Within r2SCAN+rVV10, Ba8AgBi5 in I-4 is found to have a volume of the unit cell of 1182 Å³ and a number of formula units Z of 2.

Fe3Rh4In in P4/mmm was studied in r2SCAN, where its volume of the unit cell (8 atoms) equals 113.7 Å³ and its volume per atom equals 14.21 Å³.

Within SOGGA11, NiSiP in F-43m is found to have a volume of the unit cell of 174.1 Å³ and a number of formula units Z of 4.

Within N12, CoPdP in P4/nmm is found to have a volume of the unit cell (6 atoms) of 72.01 Å³.

Within r2SCAN, Y5SiSe4 in I4/m is found to have a volume of the unit cell (Z = 2) of 485.2 Å³ and a volume per atom of 24.26 Å³.

Within rev-vdW-DF2, TaWTe4 in Pmn21 is found to have a volume of the unit cell (12 atoms) of 311.5 Å³ and a volume per atom of 25.96 Å³.

BaCaAl2O5 in P4/mmm was studied in PBE, where its volume of the unit cell (Z = 1) equals 108.6 Å³.

gamma-InSe was studied in r2SCAN+D3(BJ), where its volume of the unit cell (hexagonal axes) equals 354.9 Å³ and its number of atoms in the cell equals 12.

AlInGaAs3 in Cc was studied in PET-OMat-S (machine-learned potential), where its volume of the unit cell (Z = 4) equals 611.6 Å³ and its volume per atom equals 25.48 Å³.

Be2PdS3 in P-4m2 was studied in HSEsol, where its volume of the unit cell equals 185.0 Å³ and its number of formula units Z equals 2.

Within PBEsol, Sc2Cu in I4/mmm is found to have a volume of the unit cell (Z = 2) of 115.6 Å³.

Within r2SCAN, Ag24SeS7F8 in R3 is found to have a volume of the unit cell (hexagonal axes, Z = 3) of 2154 Å³ and a volume per atom of 17.95 Å³.

Within r2SCAN, HfTa2AlC2 in P63/mmc is found to have a volume of the unit cell (Z = 2) of 164.5 Å³.

Ga2TaNb3O12 in C2/m was studied in r2SCAN, where its volume of the unit cell equals 401.4 Å³, its number of formula units Z equals 2 and its volume per atom equals 11.15 Å³.

VTaC2 in C2/m was studied in PBEsol, where its volume of the unit cell equals 238.2 Å³ and its number of atoms in the cell equals 24.

Sr2InSbO6 in P21/c was studied in r2SCAN, where its volume of the unit cell equals 267.8 Å³ and its number of formula units Z equals 2.